Computed values

According to r2SCAN, TlAgZrF6 (P312) has a mean Bader charge on thallium atoms of 0.93 e, a mean Bader charge on silver atoms of 0.81 e, a mean Bader charge on zirconium atoms of 2.87 e and a mean Bader charge on fluorine atoms of -0.77 e.